First-principles data

- Tl₂SeCl₆ (space group Fm3̄m): r²SCAN+rVV10 total magnetic moment per atom 0.0 μ_B/atom
- Na₆NHBr₂ (space group Fm3̄m): DFT (r2SCAN) total magnetic moment per atom 0.0 μ_B/atom
- RhAl₃ (space group P6₃/mmc): DFT (r2SCAN) total magnetic moment per atom 0.0 μ_B/atom
- Ba₃Gd₂Sc₂O₉ (space group R32): DFT-PBE total magnetic moment per atom 0.0 μ_B/atom
- Ca₃SbP (space group Pm3̄m): r²SCAN+rVV10 total magnetic moment per atom 0.0 μ_B/atom
- B2 NiZn, lattice parameters set to NiAl values: DFT (LDA) total magnetic moment per atom 0.0 μ_B/atom
- BaGaSi (space group P-6m2): DFT (r2SCAN) total magnetic moment per atom 0.0 μ_B/atom
- IrIn₄ (space group Cmmm): DFT (r2SCAN) total magnetic moment per atom 0.0 μ_B/atom
- Li₄O(SO₄) (space group F4̄3m): r²SCAN+D4 total magnetic moment per atom 0.0 μ_B/atom
- TaOS (space group Pmmn): r²SCAN+rVV10 total magnetic moment per atom 0.0 μ_B/atom
- AuCu3-type ThSn₃ (space group Pm3̄m): DFT (r2SCAN) total magnetic moment per atom 0.0 μ_B/atom
- barium metasilicate (space group Pnma): DFT (r2SCAN) total magnetic moment per atom 0.0 μ_B/atom
- PrRuRh2B2 (space group P6222): r²SCAN+rVV10 (remark: 4f moments left out) total magnetic moment per atom 0.0 μ_B/atom
- Rb₂NiO₂ (space group I4/mmm): DFT-PBE total magnetic moment per atom 0.0 μ_B/atom
- GdOF (space group P-62m): DFT (r2SCAN) (remark: the magnetic order is undecided) total magnetic moment per atom 0.0 μ_B/atom
- ScFe₆Sn₆ (space group P6/mmm): DFT (r2SCAN) total magnetic moment per atom 0.0 μ_B/atom
- Ba₂CeTaO₆ (space group C2/m): DFT (r2SCAN) total magnetic moment per atom 0.1 μ_B/atom
- tetragonal RbCrF₃ perovskite: r²SCAN+rVV10 total magnetic moment per atom 0.0 μ_B/atom
- LaYTe₃ (space group Cmcm): BEEF-vdW total magnetic moment per atom 0.0 μ_B/atom
- Ca₂BiI (space group R3̄m): r²SCAN+rVV10 total magnetic moment per atom 0.0 μ_B/atom
- Li₃Fe₂InO₆ (space group C2/m): r²SCAN+U total magnetic moment per atom 0.0 μ_B/atom
- ZnAlAsSe (space group Pmm2): DFT (r2SCAN) total magnetic moment per atom 0.0 μ_B/atom
- CsCl-type YAl: DFT (r2SCAN) total magnetic moment per atom 0.0 μ_B/atom
- vanadium hemicarbide (space group Pbcn): DFT (r2SCAN) total magnetic moment per atom 0.0 μ_B/atom